{"compound": "GeSeS", "space_group": "P2₁/c, no. 14", "system": "scheme: MBD-FI, parts: layers", "method": "HSE06+MBD-FI (on r2SCAN+rVV10's structures)", "exfoliation energy in HSE06+MBD-FI [meV/Å²]": 11.2}